[PET-OMat-S+D3(BJ) (machine-learned potential)] Al₃NP₂ in #156, -2% biaxial strain in the (0001) plane: cell volume per atom = 16.2 A^3/atom
[GGA-PBEsol] NiFeSb in #189 (remark: not the ground state): computed band gap E_g = 0.00 eV
[r²SCAN] AuPd₇As₂ in #139: n(Pd 4d) per atom summed over filled states = 9.2, Pd 4d-band center vs. E_F (occupied states) = -3.03 eV, n(Au 5d) per atom summed over filled states = 9.7, Au 5d-band center vs. E_F (occupied states) = -3.92 eV, n(As 4s) per atom summed over filled states = 1.6, As 4s-band center vs. E_F (occupied states) = -12.40 eV
[GGA-PBEsol] Mn₂NbC₂ in #147: ΔH_f = -0.02 eV/atom
[r2SCAN+rVV10] C₂H₂N₈O₃Pb in #15: magnitude of e²qQ/h at the H site = 0.251 MHz, highest nuclear quadrupole resonance frequency of hydrogen = 0.197 MHz
[r²SCAN] Pt₅Ge in #12: Pt 5d partial density of states at the Fermi level per eV per Pt atom = 0.70, Ge 4s partial density of states at the Fermi level per eV per Ge atom = 0.083, Ge 4p partial density of states at the Fermi level per eV per Ge atom = 0.18
[GGA-PBEsol] Al₃Pd₂IrY₃ in #189: cell volume per atom = 19.2 A^3/atom
[r2SCAN with HSE06 band edges] CdNaAs in #62: Fermi-level limit for hole doping measured upward from the top of the valence band = -0.72 eV, n-type doping limit below the CBM = -0.75 eV
[HSE] 4H-SiC in P63mc, C on Si's site next to interstitial C (remark: another spin is within 0.1 eV): spin magnetic moment in the 0 charge state = 0 Bohr magnetons
[r2SCAN+rVV10] C₇H₅Cl₂NO₂ in #19: CBM effective mass = 8.60 m₀
[rVV10] full-Heusler Ga₂IrLi: density of electronic states g(E) within roughly 0.4 eV on either side of the Fermi level = 0.410 states/eV per atom
[MACE-MPA-0 (machine-learned potential)] Ag₂O₃ in #43, +2% biaxial strain in the (100) plane, other dimensions held: strain energy per atom = 4.449 meV per atom, average in-plane stress (tensile positive) = 2.508 GPa
[LDA] ordered In₀.₅Ga₀.₅BN₂ in #121, +1.6% biaxial strain in the (110) plane: computed lowest direct bandgap = 1.722 eV
[HSE] Ag2CdGeS4 in I-42m: magnetic moment per atom = 0.00 μB/atom
[r²SCAN] In3Al5O12 in Ia-3d, at 600 K: cubic-to-harmonic force ratio in percent at classical thermal displacements = 18, Γ_4ph as a percentage of Γ_total for heat-carrying phonons = 17, percentage contribution of tunneling to thermal conductivity = 65
[r2SCAN+rVV10] ZnBa₂P₂ in #72: distance between the nearest zinc and phosphorus atoms = 2.50 Å, distance between the nearest barium and zinc atoms = 3.20 Å